First-principles data

r2SCAN gives V3Cr3Sn2 (R32) a V 3d PDOS per atom integrated over occupied states of 3.9, an occupied V 3d band centre relative to E_F of -1.70 eV, a Cr 3d PDOS per atom integrated over occupied states of 5.1, an occupied Cr 3d band centre relative to E_F of -2.23 eV, a Sn 5s PDOS per atom integrated over occupied states of 1.3 and an occupied Sn 5s band centre relative to E_F of -8.71 eV.
r2SCAN predicts that Ge2SnTe4 (No. 12) has a shortest Te nearest-neighbour distance of 2.826 Å and a d_max from Te to its first coordination shell of 3.113 Å.
r2SCAN predicts that PrOs2B2 (Fddd) has an ω_max of 786 cm⁻¹, an average phonon frequency of 298 cm⁻¹, an equivalent Debye temperature for the first phonon frequency moment of 572 K, a largest phonon band gap of 139 cm⁻¹, a zero-point energy of 55.5 meV per atom and a specific heat capacity at constant volume c_V (T = 298 K) of 0.186 J g⁻¹ K⁻¹.
r²SCAN+SOC predicts that Rh8Ca3B6 (No. 69) (remark: The undoped crystal's own electrons and holes change the coefficient by 10 μV/K or more up to 10²¹ per cm³ at 300 K, up to 10²¹ at 600 K and up to 10²¹ at 900 K, and the second set's often at heavier doping and lower temperature too. Those values, of which some even have their sign reversed, hang on the overlap, and on giving electrons and holes the same relaxation time. r2SCAN can close a real gap) has a σ/τ at zero doping and T = 300 K of 210 ×10¹⁸ per Ω m s, a σ/τ at zero doping and T = 600 K of 210 ×10¹⁸ per Ω m s and a σ/τ at zero doping and T = 900 K of 210 ×10¹⁸ per Ω m s.
r2SCAN predicts that BiAu2Cu2 (No. 127) has a V/N of 17.4 Å3/atom.
r2SCAN gives a neutral V vacancy in YV2Al20 (Fd-3m) (V-rich) a defect formation energy (no ionic relaxation) of 2.23 eV and a change in net magnetic moment of 0.0 μ_B.
r2SCAN gives RhRuSrSb2 (No. 119) a first-neighbor distance r(Rh–Sb) of 2.59 Å, a first-neighbor distance r(Ru–Sb) of 2.59 Å and a first-neighbor distance r(Sr–Sb) of 3.48 Å.
r2SCAN gives Ru2Zn6Ge (C2/m) an EFG tensor eigenvalue V_zz for Ru of 4.81 ×10²¹ V/m², a ruthenium electric field gradient (EFG) asymmetry parameter of 0.91, an absolute value of the nuclear quadrupole coupling constant of ruthenium of 53.5 MHz, a highest zero-field quadrupole resonance frequency of the Ru nuclei of 14.4 MHz, an EFG tensor eigenvalue V_zz for Ge of 21.0 ×10²¹ V/m² and a germanium electric field gradient (EFG) asymmetry parameter of 0.43.
r²SCAN with HSE06 band edges gives Li on Zn's site in ZnMo2O7 (P21) a luminescence band width at 300 K for capture of an electron by the defect with charge 0 of 0.84 eV.
PBEsol predicts that PdBaGe3 (No. 107) (-2% uniaxial strain along [110]) has a V/N of 21.0 Å3/atom.
r2SCAN predicts that BaB2S3O13 (No. 62) (at 300 K) has a grain-interior phonon thermal conductivity parallel to a at 100 nm grain size of 1.1 W/m·K.
r2SCAN gives AuKRbAs (No. 40) a ΔE (vs. P21/m phase) of 3.31 meV per atom.